| Compound | Symmetry | Theory | Result |
|---|---|---|---|
| monoclinic Zr8Co4SnSb3 | Cm, No. 8 | PET-OMat-S (machine-learned potential) | cell volume V 638.2 Å³; number of formula units Z 2 |
| AlB2-type NbB2 | P6/mmm, No. 191 | revPBE | volume of the conventional unit cell 28.00 Å³; number of formula units Z 1 |
| C49 HfSi2 | Cmcm, No. 63 | CHGNet 0.3.0 (machine-learned potential) | volume of the conventional unit cell (Z = 4) 197.4 Å³ |
| cubic Mn2Fe21B6 | Fm-3m, No. 225 | r2SCAN meta-GGA | volume of the unit cell 1217 Å³; number of formula units Z 4 |
| orthorhombic ZrPt4Pd | Cmcm, No. 63 | r2SCAN meta-GGA | cell volume V (24 atoms) 381.8 Å³; volume per atom 15.91 Å³ |
| AlB2-type ScB2 | P6/mmm, No. 191 | GGA-PBE | cell volume (Z = 1) 30.16 Å³ |
| trigonal LuSc2N3 | P-3m1, No. 164 | MACE-MPA-0 (machine-learned potential) | unit cell volume (6 atoms) 72.88 Å³; volume per atom 12.15 Å³ |
| δ-Pd2Al3 | - | TM | unit cell volume (5 atoms) 78.81 Å³ |
| RhPS | P213 | BEEF-vdW | unit cell volume (12 atoms) 186.4 Å³; volume per atom 15.53 Å³ |
| rhombohedral SrHgTe2 | R-3m, No. 166 | GGA-PBEsol | unit-cell volume (hexagonal axes) 384.2 Å³; number of atoms in the cell 12 |
| triclinic LuBi17In6O36 | P1, No. 1 | r2SCANh | volume of the conventional unit cell (60 atoms) 977.4 Å³ |
| triclinic Tl3SbS4 | P-1, No. 2 | r2SCAN+rVV10 | conventional cell volume (16 atoms) 440.6 Å³ |